Calculated properties

With r²SCAN, we obtain for Ni5B2P [I4/mcm] a unscreened plasma energy of free electrons of 4.13 eV, a least unscreened plasma energy over polarisations of 3.52 eV, a lowest plasmon of 22.28 eV, a plasmonic quality −ε1/ε2 at 633 nm of 0.20, a sunlight absorbed by an opaque piece of 43 % and a daylight through a 10 nm film of 32 %. Calculations on BaY2Mg3 [P4/mmm] with r²SCAN yield a unscreened plasma energy of free electrons of 2.76 eV, a least unscreened plasma energy over polarisations of 2.17 eV, a lowest plasmon of 9.98 eV, a plasmonic quality −ε1/ε2 at 633 nm of 0.28, a sunlight absorbed by an opaque piece of 42 % and a daylight through a 10 nm film of 33 %. Calculations on Sc5Ni2Ru [I4/mcm] with r²SCAN yield a unscreened plasma energy of free electrons of 1.97 eV, a least unscreened plasma energy over polarisations of 1.80 eV, a lowest plasmon of 12.22 eV, a sunlight absorbed by an opaque piece of 43 %, a daylight through a 10 nm film of 22 % and a width of hyperbolic range of 0.00 eV. Calculations on Sc4Ni2InGe4 [C2/m] with r²SCAN yield a unscreened plasma energy of free electrons of 2.03 eV, a least unscreened plasma energy over polarisations of 1.35 eV, a lowest plasmon of 15.91 eV, a sunlight absorbed by an opaque piece of 48 %, a daylight through a 10 nm film of 25 % and a width of hyperbolic range of 0.00 eV.